formula	symmetry	case	method	remark	result	expt.
C$_3$H$_3$Cu$_3$I$_3$N$_3$	Pnma	-	r²SCAN+rVV10 shifted to the HSE06 gap	-	calculated onset above band gap 0.13 eV; onset of direct absorption at 10 per μm 2.32 eV; direct absorption at 589 nm 0.67 per μm; efficiency of an ideal solar cell 0.5 μm thick by direct absorption 19.2 %	-
Li$_4$Sc$_3$NpTe$_8$	R$\bar{3}$m	-	r²SCAN+rVV10	-	cohesive energy 4.10 eV/atom; density 5.50 g/cm³; formation energy with spin-orbit coupling -1.323 eV/atom	-
CaInO$_2$Br	C2/m	-	DFT (PBEsol)	-	lowest optical phonon at the zone centre (negative if imaginary) 54.79 cm⁻¹; mean electronic relative permittivity 3.951; long-wavelength refractive index (mean over directions) 1.988	-
Rh7Bi	Fm-3m	-	r2SCAN meta-GGA	-	volume 14.8 Å³/atom	-
Sn$_3$Br$_2$I$_4$	P$\bar{3}$m1	-	evGW0@PBEsol	-	calculated smallest direct gap 2.693 eV	-
CaLaAgTe3	P21/m	-	r²SCAN+rVV10	-	energy above hull 62 meV/atom; cohesive energy 4.26 eV/atom; density 5.78 g/cm³; formation energy with spin-orbit coupling -1.394 eV/atom	-
Ca$_5$P$_8$	C2/m	-	r²SCAN+SOC	-	undoped Seebeck coefficient with scattering by density of states (900 K) -396 μV/K	-
Na$_3$Tm$_2$ScSe$_6$	C2/m	-	r2SCAN meta-GGA	-	electron density of states mass 1.5 m_e; effective density of conduction states at 300 K 4.6e+19 per cm³; distance to the next conduction band 0.29 eV; hole mass 0.68 m_e; hole density of states mass 1.4 m_e; effective density of valence states at 300 K 4.3e+19 per cm³	-
PtAg$_3$	Pm$\bar{3}$m	-	DFT-LDA	doubtful	density of states within about 0.4 eV of the Fermi level 0.308 states/eV per atom	-
CaAgAs	P$\bar{6}$2m	(10$\bar{1}$0)-oriented surface, top layer Ag, then As and, on the other side, top layer CaAgAs, then Ag	r2SCAN meta-GGA	-	mean surface energy 1.02 J/m²; mean tensile surface stress averaged over directions 0.1 N/m	-
C9H25NOPbSi2	P-1	-	r²SCAN+rVV10	-	electron effective mass 18.00 m_e	-
Cd$_{31}$SnSe$_{24}$S$_8$	Cm	-	HSEsol	-	volume 27.1 Å³/atom	-
HgBr2	P-3m1	-	r²SCAN+rVV10	-	density 6.80 g/cm³	HgBr2 (Cmc21): density = 5.92 g/cm³ (given as specific gravity)
BaIr$_{12}$B$_6$	R$\bar{3}$m	-	r2SCAN meta-GGA	-	nearest neighbours (Ir–B) 2.22 Å; nearest neighbours (Ba–B) 3.37 Å	-
V$_4$AuC$_2$S	P$\bar{6}$m2	-	r2SCAN meta-GGA	-	states at Fermi level with spin-orbit coupling 0.74 per eV per atom	-
MnFeGe	P$\bar{3}$m1	-	r2SCAN meta-GGA	-	magnetic moment 0.56 μB/atom	-